Calculated properties

We ran MS-PBEl on Sn2FeZr4Hf2 (Amm2) and found that its unit cell volume is 377.6 Å³, its number of formula units Z is 2 and its volume per atom is 20.98 Å³.

When Ag3Hf2B3 (Cmcm) is calculated with r²SCAN, the cell volume is 2139 Å³ and the number of formula units Z is 20.

When SnSiO4 (F-43m) is calculated with DFT-LDA, the unit cell volume is 537.4 Å³ and the number of formula units Z is 4.

We ran GGA-PBE on TiCuAs (P63/mmc) and found that its unit cell volume is 91.16 Å³ and its number of atoms in the cell is 6.

When SnCuYS3 (Ama2) is calculated with GGA-PBEsol, the volume of the conventional unit cell (24 atoms) is 495.9 Å³ and the volume per atom is 20.66 Å³.

We ran r²SCAN on InHg2AgSe4 (I-42m) and found that its conventional cell volume (16 atoms) is 462.0 Å³.

We ran r2SCAN+rVV10 on PuLaK2Se4 (P2/m) and found that its cell volume V is 247.5 Å³ and its number of formula units Z is 1.

We ran r²SCAN on Pt3Rh6TaTi2 (Pmm2) and found that its volume of the unit cell is 173.3 Å³ and its number of atoms in the cell is 12.

When Sn3Fe13 (Pm-3m) is calculated with PET-OMat-S (machine-learned potential), the cell volume V is 210.5 Å³ and the number of atoms in the cell is 16.

We ran r²SCAN on AlGaBeO4 (R3m) and found that its conventional cell volume (hexagonal axes) is 186.9 Å³, its number of atoms in the cell is 21 and its volume per atom is 8.900 Å³.

We ran BLYP on TlGaTe2 (thallium gallium telluride) (I4/mcm) and found that its volume of the conventional unit cell is 576.3 Å³ and its number of formula units Z is 4.

We ran r²SCAN on α-sodium metavanadate and found that its unit cell volume is 554.0 Å³ and its number of atoms in the cell is 40.